DFT results

Formula & Space group & System & Functional & Result \\
\hline
hexagonal YV6Sn2Ge4 & P6/mmm & - & r2SCAN meta-GGA & calculated SOC-corrected band gap 0.00 eV \\
orthorhombic (NO)(BrOF4) & Pnma & - & r2SCAN+rVV10 & energy offset between the first and second valence bands 0.00 eV \\
Ga5Al3N5P3 & P3m1 & Si substituting for Ga (site 4 of 5), 1 in 15 & r2SCAN meta-GGA & energy of substitution 0.34 eV \\
tetragonal La2P & I41/amd & - & HSE06 hybrid DFT & DOS near E_F (about ±0.2 eV) 0.952 states/eV per atom; G_Hill 27.63 GPa; Young's modulus E in the Hill approximation 68.46 GPa; c11 132.8 GPa; c12 11.72 GPa; c13 15.62 GPa \\
monoclinic barium hexahydroxocuprate(II) & P21/c & - & r2SCAN shifted to the HSE06 gap & static refractive index n(0) 1.69; high-frequency dielectric constant 2.85; refractive index n (λ = 589 nm) 1.70; long-wavelength Δn 0.028; Δn(589 nm) 0.032; Abbe number V_d 57 \\
triclinic Sm2Zn(SO4)2(TeO3)2 & P-1 & at 300 K & r2SCAN meta-GGA & median velocity of the phonons responsible for heat conduction 2.3 km/s \\
NiAs-type scandium monotelluride & P63/mmc & spin-orbit: if heavy & the Boltzmann equation for a metal (r2SCAN, scaled by Ziman's formula, with PBEsol's spin-orbit correction) & Ziman resistivity ρ_e-ph at T = 77 K (r²SCAN plus SOC correction, if any) 7.19 μΩ·cm \\
B1 thorium monoarsenide & - & - & r2SCAN meta-GGA & superconducting energy gap 0.036 meV; London length λ_L 44 nm; coherence length 2600 nm; γ (with electron-phonon mass enhancement) 5.0 mJ/(K² mol of formula units); total DOS at the Fermi level (both spins) 0.75 per eV per atom; plasma frequency 5.4 eV \\